First-principles data

At the SCAN level, Pb2RuTaO6 (space group P4/mmm) (remark: another spin order may be lower) shows a net magnetic moment of 1.01 μB/formula unit.
At the r2SCAN+D4 level, WSb2O6 (space group P21/c, no. 14) shows a total magnetic moment of 0.00 μB per formula unit.
At the r²SCAN level, U4TiC3 (space group R-3m) (remark: the magnetic order is undecided) shows a total magnetic moment of 2.03 μB/formula unit.
At the r2SCAN+rVV10 level, strontium telluride (space group I-43m, no. 217) shows a total magnetic moment of 0.00 μB/formula unit.
According to r²SCAN, Na5Li3Nb8O24 (space group R3, no. 146) has a magnetic moment per formula unit of 0.00 μB.
According to PBE+U, Ca2Mn7F18 (space group P-1, no. 2) (remark: another spin order may be lower) has a total magnetic moment per formula unit of 5.00 μB.
At the PBE level, BaLu2S2I4 (space group C2/m) shows a net moment per formula unit of 0.00 μB.
According to r²SCAN, Lu4RuOs (space group Cmmm) has a total magnetic moment of 0.00 μB per formula unit.
At the r2SCAN+rVV10 level, VSe2 (space group P-6m2) (remark: the magnetic order is undecided) shows a net moment of 0.00 μB/formula unit.
At the LAK level, MnWO4 (space group P2/c) (remark: in its own antiferromagnetic order) shows a magnetic moment of 0.00 μB per formula unit.
At the r²SCAN level, aluminum orthoborate (space group P-62c, no. 190) shows a net moment of 0.00 μB/formula unit.
According to PBEsol, B19′ TiPd has a net moment of 0.00 μB per formula unit.
At the PBEsol level, Ba2Zr2Al7Bi (space group P-3m1, no. 164) shows a magnetic moment of 0.00 μB/formula unit.
According to r2SCAN+rVV10, Ca2ScInS4 (space group Cmmm, no. 65) has a total magnetic moment per formula unit of 0.00 μB.
According to r²SCAN, U2CN2 (space group P-3m1, no. 164) has a magnetic moment of 2.0 μB/formula unit.
At the LDA level, Ba2CaFeO6 (space group Fm-3m) shows a magnetic moment of 3.95 μB/formula unit.
According to r2SCAN+rVV10, Li6PN (space group R-3m, no. 166) has a magnetic moment of 0.00 μB per formula unit.
According to HSE06, MgB7 (space group Imma) has a magnetic moment of 0.00 μB per formula unit.
At the r2SCAN+rVV10 level, Ti3VSe3Te5 (space group P3m1, no. 156) (remark: another spin order may be lower) shows a net magnetic moment per formula unit of 0.99 μB.
At the r²SCAN level, KAg3Au2 (space group P6/mmm) shows a magnetic moment of 0.00 μB/formula unit.
At the HSE06 level, HgZn2Te3 (space group Cc, no. 9) shows a magnetic moment of 0.00 μB per formula unit.
At the r2SCAN+rVV10 level, BaRhIn (space group P21/c, no. 14) shows a magnetic moment per formula unit of 0.00 μB.
According to PBEsol, Pd3Pb (space group Pm-3m) has a net magnetic moment of 0.00 μB/formula unit.
According to r²SCAN, chalcopyrite Ga2AsP (space group I-42d) has a magnetic moment per formula unit of 0.00 μB.